At the r²SCAN+U+rVV10 level, Mn2CrBr2Cl4 in P21/c shows a volume of the conventional unit cell of 419.6 Å³ and a number of formula units Z of 2.
According to LDA, Cu2ZnTiS2Se2 in Fmm2 has a volume of the conventional unit cell of 628.5 Å³, a number of atoms in the cell of 32 and a volume per atom of 19.64 Å³.
According to HSE06+D3, AsSeCl in P3m1 has a volume of the conventional unit cell (3 atoms) of 72.81 Å³.
According to optB86b-vdW, KLiCdO$_2$ in P3m1 has a volume of the conventional unit cell of 73.41 Å³ and a number of atoms in the cell of 5.
According to r²SCAN, B2 ruthenium monoaluminide has a volume of the conventional unit cell (2 atoms) of 26.52 Å³.
At the r²SCAN level, CaRuO$_4$ in P2/c shows a volume of the conventional unit cell (Z = 2) of 146.6 Å³.
At the PET-OMAD-S (machine-learned potential) level, KCd4As3 in R-3m shows a volume of the conventional unit cell (hexagonal axes) of 616.4 Å³ and a number of formula units Z of 3.
According to GFN1-xTB (tight binding), Ti4HfC4 in I4/m has a volume of the conventional unit cell (Z = 2) of 204.9 Å³.